Computed values

According to DFT (r2SCAN), Rh7Y (space group #225) has a formation energy per atom of -0.25 eV atom⁻¹. According to DFT (r2SCAN), Zn4Au3PdLa2 (space group #115) has an elastic tensor component C11 of 106 GPa, an elastic tensor component C12 of 79.8 GPa, an elastic tensor component C13 of 92.0 GPa, an elastic tensor component C33 of 104 GPa, an elastic tensor component C44 of 14.6 GPa and an elastic tensor component C66 of -0.3 GPa. According to DFT (r2SCAN), Al2MnSc6 (space group #189) has a bulk modulus B_0 of 67 GPa. At the hybrid DFT (HSE06) level, Zn2Pb2S3Te (space group #6) shows a V/N of 26.8 Å3/atom.